Calculated properties

Q: What does r2SCAN+D3(BJ) give for trigonal InGaSeTe [P-3m1, #164]?
A: The volume of the unit cell is 238.9 Å³ and the number of formula units Z is 2.

Task: estimate the MACE-MPA-0+D3(BJ) (machine-learned potential) result for YSbOS2 [P4/nmm].
Answer: cell volume V 202.0 Å³ and number of atoms in the cell 10

Q: What does HSE06 give for Ga2In2P3As [Cmm2]?
A: The volume of the conventional unit cell (16 atoms) is 375.4 Å³.

Q: What does GGA-PBEsol give for trigonal PrAu₃In₂ [P-3m1, #164]?
A: The unit cell volume is 128.9 Å³ and the number of formula units Z is 1.

Task: estimate the r²SCAN result for cubic Sc₆Ga₂N [Fm-3m, #225].
Answer: volume of the unit cell 676.1 Å³ and number of atoms in the cell 36

Q: What does r²SCAN give for tetragonal LiHgAsO₄ [I-4, #82]?
A: The conventional cell volume (Z = 2) is 205.7 Å³ and the volume per atom is 14.69 Å³.

Q: What does r²SCAN give for tetragonal Y₂NbVO₈ [I-4, #82]?
A: The cell volume V (Z = 2) is 291.5 Å³.

Task: estimate the r2SCAN+U+rVV10 result for monoclinic Fe₁₈O₂₇·2H₂O [C2, #5].
Answer: cell volume (102 atoms) 1016 Å³

Q: What does r²SCAN give for trigonal NaInSe₂ [P-3m1, #164]?
A: The conventional cell volume is 96.66 Å³, the number of atoms in the cell is 4 and the volume per atom is 24.16 Å³.

Q: What does HSE06 give for cubic MnF₂ (manganese(II) fluoride) [Fd-3m, #227]?
A: The unit cell volume (24 atoms) is 771.4 Å³.

Task: estimate the HSE06 result for trigonal ZrAg₅O₃ [P31m, #157].
Answer: volume of the unit cell (9 atoms) 141.9 Å³ and volume per atom 15.76 Å³

Q: What does r2SCAN+U give for monoclinic Ca₂MgFeSi₄O₁₂ [C2, #5]?
A: The cell volume is 446.4 Å³, the number of atoms in the cell is 40 and the volume per atom is 11.16 Å³.